Computed values

r2SCAN meta-GGA run on V5Fe3 [Cmmm] (remark: doubtful: the cells may be in different spin or electronic states, so their differences needn't come from the stated change) finished: unit cell volume = 204.1 Å³, number of atoms in the cell = 16
DFT (PBEsol) run on GePb3 [P-4m2] finished: volume of the conventional unit cell (Z = 1) = 143.7 Å³
r2SCAN meta-GGA run on SrAuAs [P-6m2] finished: volume of the conventional unit cell (3 atoms) = 75.09 Å³
r2SCAN meta-GGA run on Sc2Hf3N4 [C2/m] finished: unit cell volume (18 atoms) = 230.6 Å³